Simulation summary

- AlPdMg (space group Pnma): PBE net magnetic moment 0.00 μB/formula unit
- Al3CuO2N2 (space group P-3m1): r2SCAN+rVV10 net magnetic moment 0.00 μB/formula unit
- VRh2Ga (space group I4/mmm): r²SCAN net magnetic moment 0.89 μB/formula unit
- BaNiC2 (space group P-6m2): r2SCAN+rVV10 net magnetic moment 0.00 μB/formula unit
- TiCrCN (space group Cm): r2SCAN+rVV10 net magnetic moment 0.00 μB/formula unit
- NaFe11O17 (space group R3m): r2SCAN+U net magnetic moment 0.00 μB/formula unit
- Pd3SrGe2 (space group Imma): r²SCAN net magnetic moment 0.00 μB/formula unit
- VCdAgO4 (space group Cmcm): r²SCAN net magnetic moment 0.00 μB/formula unit